First-principles data

Sn2AuBa [C2/c] / r²SCAN / DOS(EF) 0.36 per eV per atom
InAu5Y4 [P4/mmm] / r²SCAN / DOS(EF) 0.55 per eV per atom
Ga9Pt2Ho3 [Immm] / r²SCAN / DOS(EF) 0.27 per eV per atom
Tl3Ag2PaSe6 [C2/m] / r²SCAN+rVV10 / DOS(EF) 0.46 per eV per atom
Zr2Zn2In [Cmmm] / r²SCAN / DOS(EF) 0.45 per eV per atom
NpPtPH [P3m1] / r²SCAN / DOS(EF) 0.29 per eV per atom
Ir3La5 [P4/ncc] / r²SCAN / DOS(EF) 0.82 per eV per atom
OsAc3Br3 [P21/m] / r²SCAN+rVV10 / DOS(EF) 0.054 per eV per atom